Computed values

Calculations on Ho2MgSe4 (Fd-3m) with r²SCAN+rVV10 yield a bulk elastic modulus of 60 GPa.

With r²SCAN+rVV10, we obtain for AcKLi2Sb2 (P-3m1, no. 164) a magnitude of the Li quadrupole coupling constant of 0.238 MHz, a highest NQR transition frequency for Li of 0.119 MHz, an electric field gradient (EFG) Vzz at actinium nuclei of -0.10 ×10²¹ V/m², a (Vxx − Vyy)/Vzz at the Ac site of 0.00, an electric field gradient (EFG) Vzz at antimony nuclei of 2.49 ×10²¹ V/m² and a (Vxx − Vyy)/Vzz at the Sb site of 0.00.

With r²SCAN shifted to the HSE06 gap, we obtain for Ag8S6Ti (Pmn21, no. 31) a theoretical absorption onset relative to the band gap of 0.07 eV, a direct optical absorption onset E_onset at 10 μm⁻¹ of 2.30 eV, a direct absorption coefficient at 589 nm of 4.1 per μm and an ideal solar conversion efficiency of a 0.5 micron thick PV cell without phonon-assisted absorption of 26.2 %.

With r²SCAN+rVV10, we obtain for ordered LaBr0.5Cl2.5 (Pm, no. 6) an electron density-of-states effective mass of 27 m0, an effective density of states at the conduction band edge at 300 K of 3.5e+21 cm^-3, an E_CB2 − E_CB1 of 0.00 eV, a valence-band hole effective mass of 2.5 m0, a hole density-of-states effective mass of 4.3 m0 and a Nv at 300 K of 2.3e+20 cm^-3.